compound & space group & theory & result \\
\hline
neodymium platinum iodide (NdPtI) & P$\bar{3}$m1, #164 & r2SCAN+rVV10 & unit cell volume (Z = 2) 187.7 Å³ \\
Er2(SeO3)3 & P-1 & r2SCAN meta-GGA & unit cell volume 395.4 Å³; number of atoms in the cell 28 \\
titanium mercury lead boride (Ti$_5$HgPbB$_8$) & P3m1, #156 & r2SCAN meta-GGA & unit cell volume (15 atoms) 169.2 Å³ \\
stannite-type Cu$_2$CdSnS$_4$ & - & PBEsol+D3 & unit cell volume (Z = 2) 328.5 Å³ \\
ordered Ga$_{0.5}$Al$_{0.5}$BN$_2$ & P3m1, #156 & rev-vdW-DF2 & unit cell volume (8 atoms) 67.22 Å³; volume per atom 8.402 Å³ \\
cubic LaH$_2$ & - & AM05 & unit cell volume (12 atoms) 176.6 Å³; volume per atom 14.71 Å³ \\
Ta3Ni & Pm-3n & BEEF-vdW & unit cell volume (Z = 2) 133.1 Å³ \\
silver copper oxide (Ag$_2$CuO$_4$) & Pc, #7 & r2SCAN+U & unit cell volume 169.7 Å³; number of atoms in the cell 14 \\